| Formula | Symmetry | Method | Remark | Net moment [μB/formula unit] |
|---|---|---|---|---|
| monoclinic HgGaBSe4 | Pc | r2SCAN+rVV10 | - | 0.00 |
| monoclinic LaCuTe2 | P21/c | DFT (r2SCAN) | - | 0.00 |
| tetragonal FePt4 | I4/m | r2SCAN-L | - | 4.31 |
| hexagonal Hf2CoAl3 | P63/mmc | DFT (r2SCAN) | - | 1.71 |
| Pt5Ga2 | P4/mmm | DFT-PBE | - | 0.00 |
| cubic Cs2Sr2W3O12 | P213 | DFT (r2SCAN) | - | 0.00 |
| orthorhombic Sc7In3 | Immm | DFT-PBEsol | the magnetic order is undecided | 2.28 |
| tetragonal Fe2RuZnC | P4/mmm | DFT (r2SCAN) | - | 0.00 |
| monoclinic Mn(SeO3)2 | P21/c | r2SCAN+U | - | 3.00 |
| triclinic P2S7 | P-1 | r2SCAN+rVV10 | - | 0.00 |
| orthorhombic SrCaRu2O6 | Imm2 | AM05 | another spin order may be lower | 2.45 |
| orthorhombic SrMgIn2O5 | Cmcm | DFT (r2SCAN) | - | 0.00 |
| tetragonal Co11Ga24P | I4/mmm | DFT (r2SCAN) | - | 0.00 |
| CsCoFeO4 | I-4 | r2SCAN+rVV10 | - | 10.00 |
| cubic VCr | Pm-3m | DFT (r2SCAN) | - | 0.71 |
| cubic Rh2CdSn | Fm-3m | DFT (r2SCAN) | - | 0.00 |